According to r2SCAN, In2Ga3Al2Sb7 (R3m) has a volume of 30.9 Å³/atom. According to r2SCAN, NiRhSe4 (P2/m) has a net magnetic moment of 0.00 μB/atom. At the r2SCAN level, hexagonal Dy$_{3}$CuSiSe$_{7}$ (P6$_{3}$) shows an electrons per atom (filled shells, Dy 5d) of 1.8, an electrons per atom (filled shells, Cu 3d) of 9.7, a band centre from the valence band top (filled shells, Cu 3d) of -1.81 eV, an electrons per atom (filled shells, Si 3p) of 2.3, an electrons per atom (filled shells, Se 4p) of 4.6 and a band centre from the valence band top (filled shells, Se 4p) of -2.68 eV. At the HSE06 + SOC level, triclinic AsTeSe$_{2}$ (P1) shows a undoped Seebeck coefficient (900 K) of -151 μV/K.